Calculated properties

Na4MgAl2GeO8 (Pc), (010) face by r2SCAN => γ_surf 0.76 J/m²
Ca2SnS4 (I-4), (110) face by r2SCAN+rVV10 (remark: perhaps lowered by a distortion) => γ_surf 0.35 J/m²
CsTl3Sn4S6 (P21), (11-1) surface by r2SCAN+rVV10 => γ_surf 0.35 J/m²
Ag2MnGeS4 (I-4), (101) surface by r2SCAN (remark: may be polar) => γ_surf 0.49 J/m²
ordered ZnTe0.2Se0.8 (I-4), (120) face by r2SCAN+rVV10 => γ_surf 0.52 J/m²
NiIr2 (Immm), (011) face, top layer half a layer of Ni, then Ir by r2SCAN => γ_surf 2.76 J/m²
Mg5Nb3O12 (R3c), (12-32) face by PBEsol => γ_surf 1.36 J/m²
CaCu4Zn2 (I4/mmm), (101) face, film 11.7 angstroms in thickness by PET-OMat-S (machine-learned potential) => γ_surf 1.20 J/m²
YScSb (P4/nmm), (100) face, top layer YScSb, then YScSb by r2SCAN => γ_surf 1.18 J/m²
AgSb3 (R-3m), (11-20) face, film 12.6 angstroms in thickness by rMS-RPBEl (remark: doubtful: it includes the strain energy of another functional's geometry) => γ_surf 0.43 J/m²
TaTc (Pm-3m), (111) face by r2SCAN => γ_surf 3.57 J/m²
Zn4CoMnGe3Te9 (Cm), (91-1) surface by r2SCAN => γ_surf 0.34 J/m²